CaRu2P2 in I4/mmm was studied in PET-OMat-S (machine-learned potential), where its volume of the conventional unit cell equals 163.3 Å³ and its number of formula units Z equals 2. Al2LuB6 in Immm, no. 71 was studied in PBE, where its volume of the conventional unit cell equals 175.3 Å³ and its number of formula units Z equals 2. ordered SnTe0.5Se0.5 in P4/mmm, no. 123 was studied in r²SCAN+rVV10, where its volume of the conventional unit cell equals 117.4 Å³ and its number of atoms in the cell equals 4. Ge2As2Te5 in P-3m1, no. 164 was studied in vdW-DF-cx, where its volume of the conventional unit cell equals 240.7 Å³ and its number of formula units Z equals 1. RbKNaAs in P63mc was studied in PET-MAD-S 1.6 (machine-learned potential), where its volume of the conventional unit cell equals 274.1 Å³ and its number of atoms in the cell equals 8. Within r²SCAN, PbRhLi2 in F-43m, no. 216 is found to have a volume of the conventional unit cell (16 atoms) of 258.2 Å³ and a volume per atom of 16.14 Å³. Within LDA, B1 PbSe is found to have a volume of the conventional unit cell of 220.4 Å³ and a number of formula units Z of 4. Within r²SCAN, Al2Mo3Ge4 in C2, no. 5 is found to have a volume of the conventional unit cell of 268.9 Å³, a number of atoms in the cell of 18 and a volume per atom of 14.94 Å³. HfSe4 in P4/mcc was studied in r²SCAN-L, where its volume of the conventional unit cell (Z = 2) equals 248.6 Å³. PtCu5 in C2/m was studied in EAM (force field) (remark: doubtful: it relaxed to a cell whose proportions differ from the given one's by over 8%), where its volume of the conventional unit cell (Z = 2) equals 141.5 Å³ and its volume per atom equals 11.79 Å³. ReCsS4 in I41/amd, no. 141 was studied in PBE, where its volume of the conventional unit cell equals 877.0 Å³ and its number of formula units Z equals 4. Within r²SCAN, KPd4Se2 in Cmmm is found to have a volume of the conventional unit cell (Z = 2) of 286.7 Å³. LaTeO in Cmce, no. 64 was studied in r²SCAN, where its volume of the conventional unit cell equals 569.8 Å³ and its number of formula units Z equals 8. Within PBEsol, MoWTaN3 in Amm2, no. 38 is found to have a volume of the conventional unit cell (Z = 2) of 122.8 Å³. Ge3Si2C in P3m1, no. 156 was studied in LDA, where its volume of the conventional unit cell (6 atoms) equals 106.6 Å³. Within r²SCAN, Al2In5Sb7 in I-4m2, no. 119 is found to have a volume of the conventional unit cell of 936.4 Å³, a number of atoms in the cell of 28 and a volume per atom of 33.44 Å³.